DFT results

When V10Ge6N (P-31m) is calculated with r2SCAN, the elastic tensor component C11 is 267 GPa, the elastic tensor component C12 is 63.2 GPa, the elastic tensor component C13 is 38.2 GPa, the elastic tensor component C33 is 274 GPa, the elastic tensor component C44 is 111 GPa and the elastic tensor component C15 is 10.6 GPa.
We ran r2SCAN on Ag2Ca3Ba2 (C2/m) and found that its elastic tensor component C46 is 1.4 GPa.
We ran r2SCAN+rVV10 on YbSmSe3 (Cmcm) and found that its elastic tensor component C11 is 133 GPa, its elastic tensor component C12 is 40.3 GPa, its elastic tensor component C13 is 40.1 GPa, its elastic tensor component C22 is 87.9 GPa, its elastic tensor component C23 is 60.4 GPa and its elastic tensor component C33 is 103 GPa.
When Sc8P3OS4 (R-3m) is calculated with r2SCAN, the elastic tensor component C11 is 201 GPa, the elastic tensor component C12 is 55.6 GPa, the elastic tensor component C13 is 65.9 GPa, the elastic tensor component C33 is 183 GPa, the elastic tensor component C44 is 84.9 GPa and the elastic tensor component C14 is -18.4 GPa.
When ScBi3S6 (P21/m) is calculated with r2SCAN+rVV10, the elastic tensor component C44 is 14.1 GPa, the elastic tensor component C55 is 11.9 GPa, the elastic tensor component C66 is 5.5 GPa, the elastic tensor component C15 is -3.8 GPa, the elastic tensor component C25 is 3.7 GPa and the elastic tensor component C35 is 1.0 GPa.
We ran r2SCAN on Al2Cu2PdNiZr2 (P-4m2) and found that its elastic tensor component C11 is 217 GPa, its elastic tensor component C12 is 110 GPa, its elastic tensor component C13 is 131 GPa, its elastic tensor component C33 is 192 GPa, its elastic tensor component C44 is 49.7 GPa and its elastic tensor component C66 is 34.0 GPa.
We ran r2SCAN+rVV10 on C10H6Cd2O10 (C2/c) and found that its elastic tensor component C44 is 10.6 GPa, its elastic tensor component C55 is 12.9 GPa, its elastic tensor component C66 is 29.6 GPa, its elastic tensor component C15 is -17.2 GPa, its elastic tensor component C25 is -0.7 GPa and its elastic tensor component C35 is -2.7 GPa.
When AgSn4Se8 (R-3m) is calculated with r2SCAN+rVV10, the elastic tensor component C11 is 99.5 GPa, the elastic tensor component C12 is 34.6 GPa, the elastic tensor component C13 is 19.4 GPa, the elastic tensor component C33 is 46.8 GPa, the elastic tensor component C44 is 18.2 GPa and the elastic tensor component C14 is -0.4 GPa.
When NiMnAs6 (C2/m) is calculated with r2SCAN, the elastic tensor component C44 is 55.1 GPa, the elastic tensor component C55 is 69.9 GPa, the elastic tensor component C66 is 54.2 GPa, the elastic tensor component C15 is -4.1 GPa, the elastic tensor component C25 is 2.6 GPa and the elastic tensor component C35 is 8.2 GPa.
We ran r2SCAN on Al3CoZr3Si2 (P-62m) and found that its elastic tensor component C11 is 221 GPa, its elastic tensor component C12 is 95.6 GPa, its elastic tensor component C13 is 87.8 GPa, its elastic tensor component C33 is 238 GPa and its elastic tensor component C44 is 119 GPa.
When KAl2(PO4)2F·4H2O (Pba2) is calculated with r2SCAN+rVV10 and r2SCAN, the elastic tensor component C11 is 111 GPa, the elastic tensor component C12 is 58.0 GPa, the elastic tensor component C13 is 18.7 GPa, the elastic tensor component C22 is 119 GPa, the elastic tensor component C23 is 36.8 GPa and the elastic tensor component C33 is 103 GPa.
When Rh2NiMgC (P4/mmm) is calculated with r2SCAN, the elastic tensor component C11 is 398 GPa, the elastic tensor component C12 is 136 GPa, the elastic tensor component C13 is 121 GPa, the elastic tensor component C33 is 340 GPa, the elastic tensor component C44 is 74.9 GPa and the elastic tensor component C66 is 96.9 GPa.